DFT results

## MgCdSe2 in I-42d
GLLB-SC results
calculated band gap: 3.13 eV

## ScZrInN in P-6m2
DFT-r2SCAN results
net magnetic moment: 0.00 μB/atom

## Cl6Mn2Ni in #10
r2SCAN+U+rVV10 results
density: 3.33 g/cm³
energy above competing phases: 31 meV/atom

## niobium diselenide, two-dimensional (2D) nanosheet, two layers, turned 180°, Se over Nb
PBE+D3(BJ) results
density of states within about 0.2 eV of the Fermi level: 0.890 states/eV per atom
binding energy of the two layers: 0.544 J/m²

## CdGeS4Zn in #82
DFT-HSE06 results
calculated band gap: 3.04 eV

## F7InSn in #4
r2SCAN+rVV10 results
net magnetic moment: 0.00 μB/atom

## InPO4·H2O in #2
DFT-PBE results
density: 3.89 g/cm³
energy above competing phases: 4 meV/atom
cohesive energy: 4.56 eV/atom
observed: density 4.088 g/cm³ (triclinic, calculated from X-ray cell)

## LuNaO2 in #166
DFT-HSE06 results
calculated least direct gap: 5.59 eV